First-principles data

Zr4MoC2N2 (I4/mmm)
functional: r2SCAN
cell volume: 238.0 Å³
number of atoms in the cell: 18

rhombohedral Nb₃WMo₃ (R3m)
functional: PET-OMAD-S (machine-learned potential)
cell volume (hexagonal axes): 351.7 Å³
number of formula units Z: 3
volume per atom: 16.75 Å³

hexagonal MgPt₂ (P-62m)
functional: PBEsol
cell volume (Z = 2): 91.44 Å³

SrMgZn2O4 (Cm)
functional: r2SCAN
cell volume: 437.4 Å³
number of atoms in the cell: 32

VRh (P4/mmm)
functional: PBEsol
cell volume (Z = 1): 26.37 Å³

CuGaS2 (P63/mmc)
functional: PBEsol
cell volume (Z = 2): 151.7 Å³
volume per atom: 18.96 Å³

tetragonal NbRh (P4/mmm)
functional: SevenNet-l3i5 (machine-learned potential)
cell volume (Z = 1): 32.15 Å³

tetragonal YZr₂Si₂ (P4/mbm)
functional: r2SCAN
cell volume: 199.9 Å³
number of formula units Z: 2

L12 Zr₃In
functional: PBE
cell volume (4 atoms): 89.40 Å³

rhombohedral Ti₂NbTa₂C₅ (R3m)
functional: PET-MAD-S 1.6 (machine-learned potential)
cell volume (hexagonal axes): 323.6 Å³
number of formula units Z: 3

rhombohedral Li₂BiNbO₆ (R3)
functional: PBEsol
cell volume (hexagonal axes, 30 atoms): 331.2 Å³

trigonal Bi₃TeS₂ (P-3m1)
functional: rev-vdW-DF2
cell volume (Z = 2): 358.3 Å³
volume per atom: 29.85 Å³

hexagonal Sm₃CoAlS₇ (P6₃)
functional: r2SCAN
cell volume: 510.2 Å³
number of atoms in the cell: 24

cubic Pb₂ScNbO₆
functional: PBEsol
cell volume: 530.6 Å³
number of formula units Z: 4
volume per atom: 13.27 Å³

L12 TiPt3 (Pm-3m)
functional: HSE06
cell volume (Z = 1): 59.74 Å³

monoclinic Ge₅Sn₂C₅ (Pm)
functional: PBE+D3(BJ)
cell volume: 195.5 Å³
number of atoms in the cell: 12
volume per atom: 16.29 Å³

tetragonal In₂GaP₃ (I-4m2)
functional: LDA
cell volume: 277.1 Å³
number of formula units Z: 2

monoclinic ordered In₀.₇₅Al₀.₂₅As (Cm)
functional: r2SCAN
cell volume (16 atoms): 430.4 Å³

trigonal ordered In₀.₅Ga₀.₅N (P3m1)
functional: PET-OMAD-S (machine-learned potential)
cell volume: 53.74 Å³
number of atoms in the cell: 4

triclinic Al(SO₄)F (P-1)
functional: r²SCAN+rVV10
cell volume: 149.0 Å³
number of atoms in the cell: 14

orthorhombic TlNiCl₃ (Pnma)
functional: r²SCAN+U+rVV10
cell volume: 458.2 Å³
number of atoms in the cell: 20

β-CuCl
functional: PBE
cell volume (Z = 2): 80.25 Å³
volume per atom: 20.06 Å³

monoclinic Ru₃Cu₂Co₂ (C2/m)
functional: PBEsol
cell volume (Z = 2): 169.2 Å³

tetragonal LaNbMnGe₂ (I-4m2)
functional: r2SCAN
cell volume: 204.6 Å³
number of formula units Z: 2

tetragonal YMnSi (P4/nmm)
functional: PBEsol
cell volume (Z = 2): 106.4 Å³
volume per atom: 17.73 Å³

tetragonal Li₂InBS₄ (I-4)
functional: optPBE-vdW
cell volume: 306.5 Å³
number of atoms in the cell: 16

Cd3ZnTe4 (Amm2)
functional: HSE06
cell volume (16 atoms): 539.2 Å³

tetragonal ordered Ba₀.₅Ca₀.₅TaO₃ (P4/mmm)
functional: r2SCAN
cell volume (10 atoms): 132.0 Å³

tetragonal Fe₂OsBe₂Si₃ (P4/mmm)
functional: r2SCAN
cell volume: 166.9 Å³
number of atoms in the cell: 16

orthorhombic PdPbS (Pca2₁)
functional: r2SCAN
cell volume: 249.7 Å³
number of formula units Z: 4

orthorhombic TaW₂ (Fmmm)
functional: PBE
cell volume (Z = 4): 200.7 Å³
volume per atom: 16.73 Å³

Sr2LiAgP2 (Pmm2)
functional: HSE06
cell volume: 276.9 Å³
number of formula units Z: 2